Computed values

tantalum cobalt boride TaCoB₂ in Pnma, no. 62 by r2SCAN → average atomic basin volume of tantalum from Bader analysis 11.4 Å^3, average atomic basin volume of cobalt from Bader analysis 9.9 Å^3, average atomic basin volume of boron from Bader analysis 8.1 Å^3
C₈H₁₂CaN₂O₈ in P2₁/c, no. 14 by r2SCAN+rVV10 → average atomic basin volume of calcium from Bader analysis 11.9 Å^3, average atomic basin volume of carbon from Bader analysis 6.2 Å^3, average atomic basin volume of oxygen from Bader analysis 17.0 Å^3, average atomic basin volume of nitrogen from Bader analysis 10.7 Å^3, average atomic basin volume of hydrogen from Bader analysis 4.2 Å^3
vanadium platinum silicide V₂PtSi₂ in P4/mbm, no. 127 by r2SCAN → average atomic basin volume of vanadium from Bader analysis 10.6 Å^3, average atomic basin volume of platinum from Bader analysis 22.5 Å^3, average atomic basin volume of silicon from Bader analysis 13.4 Å^3
lanthanum platinum zinc boride La₂Pt₆ZnB in R3̄m, no. 166 by r2SCAN → average atomic basin volume of lanthanum from Bader analysis 20.2 Å^3, average atomic basin volume of platinum from Bader analysis 21.1 Å^3, average atomic basin volume of zinc from Bader analysis 12.2 Å^3, average atomic basin volume of boron from Bader analysis 5.4 Å^3
Y4CTeSe2 in P2/m by r2SCAN → average atomic basin volume of yttrium from Bader analysis 15.9 Å^3, average atomic basin volume of carbon from Bader analysis 23.6 Å^3, average atomic basin volume of tellurium from Bader analysis 36.4 Å^3, average atomic basin volume of selenium from Bader analysis 33.0 Å^3
K2PbSnSb2 in P3m1 by r2SCAN+rVV10 → average atomic basin volume of potassium from Bader analysis 20.8 Å^3, average atomic basin volume of lead from Bader analysis 34.5 Å^3, average atomic basin volume of tin from Bader analysis 34.4 Å^3, average atomic basin volume of antimony from Bader analysis 42.5 Å^3
lanthanum scandium palladium germanide LaScPd₂Ge₂ in P3̄m1, no. 164 by r2SCAN → average atomic basin volume of lanthanum from Bader analysis 22.9 Å^3, average atomic basin volume of scandium from Bader analysis 10.6 Å^3, average atomic basin volume of palladium from Bader analysis 21.8 Å^3, average atomic basin volume of germanium from Bader analysis 21.2 Å^3
Na₄Ge₂S₅ in P1̄, no. 2 by r2SCAN → average atomic basin volume of sodium from Bader analysis 9.7 Å^3, average atomic basin volume of germanium from Bader analysis 14.8 Å^3, average atomic basin volume of sulfur from Bader analysis 35.1 Å^3